{"formula": "BaGa12O19", "sg": "P63mc, no. 186", "case": "600 K", "xc": "r2SCAN meta-GGA", "median mean free path of heat carriers [nm]": 7.1, "median group speed of heat-conducting phonon modes [km/s]": 3.1, "median lifetime of heat-carrying phonons [ps]": 2.3}